Within HSE06, Be on B's site in Ba8Al10O5(BO3)12 (P-1) (site 2i at 0.32 0.15 0.09) (remark: further charges may be stable) is found to have a (0/+1) CTL above the VBM of 0.48 eV, a (0/+1) CTL below the CBM of 5.77 eV, a (-1/0) CTL above the VBM of 1.06 eV and a (-1/0) CTL below the CBM of 5.19 eV.

Rh3PdSb2 (Pmc21) was studied in r2SCAN, where its N(EF) including spin-orbit coupling equals 0.30 per eV per atom.

Na6ZnO4 (P63mc) was studied in r2SCAN, where its ab-plane effective electron mass equals 0.34 m_e and its effective electron mass in the c direction equals 0.38 m_e.

Within r2SCAN+rVV10 shifted to the HSE06 gap, CsKLiI3 (Cmcm) is found to have a long-wavelength limit of the optical refractive index n∞ of 1.76, an optical dielectric constant of 3.10, a RI at 589 nm of 1.80, a long-wavelength refractive-index anisotropy of 0.004, an optical birefringence at 589 nm of 0.004 and a reciprocal dispersive power of 27.

Ni4Ga3Al (P4/mmm) was studied in r2SCAN, where its n(Al 3p) per atom summed over filled states equals 2.4 and its band center ε_3p − EF of occupied Al states equals -4.67 eV.

Within r2SCAN+rVV10 with HSE06 band edges, P63/mmc NiSb(10-10) on Pnma Ca2SiO4(010) (remark: this method failed a lab check: a barrier's change between two metals on one substrate) is found to have an Ec − EF at the interface of 2.75 eV and an EF − Ev at the interface of 3.18 eV.

Within r2SCAN+rVV10, the 119Sn Mössbauer effect in Tl2CdSnSe4 (I-42m) is found to have a δIS (Sn, rel. to CaSnO3 or SnO2) of 1.59 mm/s, a Mössbauer quadrupole splitting of tin of 0.15 mm/s, an electric field gradient Vzz at Sn of -1.83 ×10²¹ V/m² and an EFG asymmetry parameter η at the Sn site of 0.00.

Within r2SCAN, Ba2Zn2SbAsF2 (P4mm) (absolute temperature 300 K) (remark: These force constants put the top of the spectrum at 286 cm⁻¹, where frozen waves give 309, so the fit is doubtful) is found to have a lattice thermal conductivity along the a axis of 3.4 W m-1 K-1, a b-direction phonon thermal conductivity kph of 3.4 W m-1 K-1 and a lattice part of the thermal conductivity along c of 2.2 W m-1 K-1.

olivine-type CaYGaO4 was studied in HSE06, where its V/N equals 14.1 Å³ per atom.

ZrTiMoPd (F-43m) was studied in r2SCAN, where its unscreened intraband plasma energy equals 3.47 eV, its lowest plasmon excitation energy equals 12.91 eV, its LSPR quality factor −ε′/ε″ (λ = 633 nm) equals 0.19, its αs (opaque sample) equals 35 %, its luminous transmittance T_lum for a 10 nm thin film equals 19 % and its mean interband ε″ (800–2500 nm) equals 63.

YCu3Al2 (Cmmm) was studied in r2SCAN, where its bulk modulus B equals 114 GPa.

Cmcm ScGe(010) on I4mm BaSrTi2O6(110) [perovskite (100)] was studied in r2SCAN+rVV10 (remark: this method failed a lab check: work of separation), where its separation work equals 2.67 J m-2.

Within r2SCAN, MgZn2S3 (R3m) is found to have a direction-averaged lattice contribution to the thermal conductivity at room temperature of 15.01 W m-1 K-1, a κ_lat ⊥ c at room temperature of 16.39 W m-1 K-1, a κph ∥ c at room temperature of 12.23 W m-1 K-1 and an average lattice thermal conductivity of the isotopically pure crystal at room temperature of 15.62 W m-1 K-1.

Within r2SCAN + spin-orbit coupling, conduction-band electrons in HgCdOSe (Pca21) (remark: The undoped crystal's own electrons and holes change the coefficient by 10 μV/K or more up to 10¹⁸ per cm³ at 300 K, up to 10¹⁹ at 600 K and up to 10¹⁹ at 900 K, and the second set's often at heavier doping and lower temperature too. Those values hang on the overlap, and on giving electrons and holes the same relaxation time. r2SCAN can close a real gap. HSE06 gives these bands a gap of 0.16 eV) is found to have a (PF/τ)_max (300 K) of 0.63 ×10¹⁰ W/(m K² s), a (PF/τ)_max (600 K) of 2.2 ×10¹⁰ W/(m K² s) and a (PF/τ)_max (900 K) of 4.5 ×10¹⁰ W/(m K² s).

Zr3Ru2Cu (P4/mmm) was studied in r2SCAN, where its wavelength of the reflectance dip equals 410 nm and its reflectance at the local minimum of the reflection spectrum equals 42 %.

Within r2SCAN+U, NiPtGeO5 (P21/c) is found to have a V/N of 10.1 Å³ per atom.